DFT results

## LiLuC in F-43m, No. 216
r2SCAN+D4 results
magnetic moment: 0.00 μB/formula unit

## Fe<sub>6</sub>ZnSi in R-3m, No. 166
r²SCAN results
remark: another spin order may be lower
magnetic moment: 14.7 μB/formula unit

## CaVBr<sub>5</sub>Cl in P1, No. 1
rVV10 results
remark: another spin order may be lower
magnetic moment: 1.00 μB/formula unit

## Heusler Ni<sub>2</sub>MnSn
r2SCANh results
magnetic moment: 4.7 μB/formula unit

## AgIn<sub>5</sub>S<sub>8</sub> in F-43m, No. 216
r²SCAN results
magnetic moment: 0.00 μB/formula unit

## La(CN<sub>2</sub>)F in Cmcm, No. 63
r²SCAN results
magnetic moment: 0.00 μB/formula unit

## BaV<sub>2</sub>F<sub>6</sub> in P-31m, No. 162
r2SCAN+U results
magnetic moment: 0.00 μB/formula unit

## Mn<sub>2</sub>GeSe<sub>4</sub> in I-42m, No. 121
GGA-PBEsol results
magnetic moment: 0.00 μB/formula unit

## Zr2N2Se in I4/mmm
HSE results
magnetic moment: 0.00 μB/formula unit

## CuPtSe<sub>2</sub> in C2/m, No. 12
r2SCAN+rVV10 results
magnetic moment: 0.00 μB/formula unit

## dicalcium cuprate in Immm, No. 71
r2SCAN+U results
magnetic moment: 0.00 μB/formula unit

## MgTi<sub>3</sub>O<sub>6</sub> in R-3, No. 148
r2SCAN+U results
magnetic moment: 0.00 μB/formula unit

## TiCuH in P4/mmm
r²SCAN results
magnetic moment: 0.00 μB/formula unit

## CrOF<sub>2</sub> in C2/c, No. 15
HSE results
magnetic moment: 2.0 μB/formula unit

## PbHf<sub>3</sub>Si<sub>4</sub>O<sub>16</sub> in P-4m2, No. 115
r2SCAN+rVV10 results
magnetic moment: 0.00 μB/formula unit

## Ca<sub>2</sub>CoCu<sub>2</sub>O<sub>5</sub> in Cmmm, No. 65
MS-PBEl results
remark: another spin order may be lower
magnetic moment: 2.72 μB/formula unit